Task: estimate the DFT-r2SCAN result for YPdP (space group Pnma, No. 62).
Answer: absorption of a small sphere in water (400 to 700 nm) 10 μm²/μm³ and absorption of a small sphere in water (700 to 1350 nm) 2.8 μm²/μm³

Q: What does DFT-r2SCAN give for YIr3B4 (space group P63/m, No. 176)?
A: The calculated band gap is 0.00 eV.

Q: What does r2SCAN+rVV10 give for Y4SiBr6 (space group Pbam, No. 55)?
A: The field gradient Vzz (Si) is -0.54 ×10²¹ V/m² and the field gradient's asymmetry (Si) is 0.10.

Task: estimate the DFT-r2SCAN result for MgGaAlF6 (space group P312).
Answer: shear modulus 16.7 GPa, Young's modulus 44.6 GPa, Poisson ratio 0.34, density 3.08 g/cm³, hydrostatic bulk modulus 40.3 GPa and universal anisotropy index 1.6

Task: estimate the DFT-r2SCAN result for ScVFe (space group Imma, No. 74).
Answer: bulk modulus 100 GPa

Task: estimate the DFT-r2SCAN result for a Ti(Al) center in melt-quenched amorphous Al0.4286N0.1429O0.4286 (site-averaged, E_F = E_VBM, chemical potentials referenced to ω-Ti and fcc Al) (remark: the same calculation in HSE06 failed its lab check in oxides; a learned potential made the glass).
Answer: formation energy (charge +1) -1.26 eV, formation energy (charge 0) 1.01 eV and formation energy (charge -1) 4.78 eV

Task: estimate the HSE06+BSE result for LiAgTaNbO6 (space group R3).
Answer: binding energy of the lowest direct exciton 0.460 eV, energy of the lowest bright exciton 3.426 eV and refractive index at 589 nm with excitons 2.356

Q: What does DFT-HSE06 give for a V(C)^0 center (site 1 of 2) in K2HN3C3O3 (space group Cmcm, No. 63) (cell size N_atoms = 24)?
A: The mean outward shift of the defect site's first shell of neighbours is -0.491 Å and the largest shift of a host atom is 1.679 Å.

Q: What does r2SCAN+rVV10 with HSE06 band edges give for an AgGaSe2(110) (I-42d)/CdGeAs2(110) (I-42d) junction (remark: not checked against measurements)?
A: The valence offset (film less substrate) is -0.66 eV and the conduction offset (film less substrate) is 0.28 eV.

Task: estimate the DFT-r2SCAN result for Zr2Pt2In (space group P42/mnm, No. 136).
Answer: nearest neighbours (Zr–Pt) 2.75 Å and nearest neighbours (Pt–In) 2.95 Å

Task: estimate the r2SCAN with HSE06 band edges result for an O(i) center in Ba4Zr3O10 (space group I4/mmm, No. 139) (remark: further charges may be stable).
Answer: transition level below conduction band (+2/0) 4.59 eV, transition level above valence band (0/-2) 2.43 eV and transition level below conduction band (0/-2) 2.26 eV

Task: estimate the rVV10 result for ordered WSe0.25Te1.75 (space group Cm, No. 8) (uniaxial ε_[001] = +1.6%, ε_⊥ = 0).
Answer: lowest optical phonon at the zone centre (negative if imaginary) 19.77 cm⁻¹

Task: estimate the DFT-r2SCAN result for FeCo5Pt6 (space group Immm, No. 71).
Answer: log moment slope with log volume 0.29 and hydrostatic bulk modulus 218 GPa

Task: estimate the r2SCAN+rVV10 result for SbICl4 (space group P1, No. 1).
Answer: electrons per atom (filled shells, Sb 5s) 1.8, band centre from the valence band top (filled shells, Sb 5s) -7.63 eV, electrons per atom (filled shells, Sb 5p) 2.1, electrons per atom (filled shells, I 5p) 4.7, band centre from the valence band top (filled shells, I 5p) -1.45 eV and electrons per atom (filled shells, Cl 3p) 5.4

Q: What does DFT-HSE06 give for a (0 1 1) slab of potassium aurate(III) (space group Pmmm, No. 47) (top layer O, then KAu, from the bulk band edges)?
A: The surface electron affinity is 3.16 eV.

Task: estimate the r2SCAN+rVV10 result for ZrSSe on PtTe2 (remark: unreliable, as it has next to no gap).
Answer: binding energy 14.9 meV/Å², spacing 3.51 Å and interface dipole 0.399 eV

Task: estimate the DFT-HSE06 result for KNpO2(NO3)3 (space group C2/c).
Answer: sizes of the largest moments within atomic spheres (Np) 0.78 μB

Task: estimate the r2SCAN with HSE06 band edges result for an O(i) center in Li2ScIO6 (space group R3, No. 146).
Answer: unpaired electrons (charge +2) 0.00, unpaired electrons (charge +1) 1, unpaired electrons (charge 0) 0.00 and unpaired electrons (charge -2) 0.00

Task: estimate the DFT-r2SCAN result for Tb2RhSi3 (space group P63/mmc).
Answer: states at the Fermi level 0.25 per eV per atom

Q: What does r2SCAN+rVV10 give for P4/mbm YB4(001) on R-3m PdCoO2(01-15)?
A: The work of separation is 3.93 J/m², the shortest distance across is 2.06 Å and the contact potential is -1.05 eV.

Q: What does HSE06+SOC give for electrons in Pb4Zr3TiO12 (space group Cm)?
A: The highest power factor over relaxation time (with a coefficient of at least 100 microvolt per K, 300 K) is 4.9 ×10¹⁰ W/(m K² s).

Q: What does r2SCAN+SOC give for MnRhPtCu (space group F-43m, No. 216)?
A: The orbital moments (spins along [1 −1 1], Rh) is -0.024 μB, the orbital moments (spins along [1 −1 1], Cu) is 0.001 μB and the orbital moments (spins along [110], Rh) is -0.001 μB.

Q: What does DFT-HSE06 give for Mo2Ge3 (space group I4/mmm, No. 139)?
A: The density of states within about 0.2 eV of the Fermi level is 0.450 states/eV per atom.

Task: estimate the HISS result for MgGaO(BO3) (space group Pnma).
Answer: calculated band gap by HISS 6.46 eV and calculated excess of the least direct gap over the band gap by HISS 0.02 eV